Calculated properties

C15 Cr2Zr [Fd-3m] | HSE06+D3 | spin moment of Cr: 3.33 μB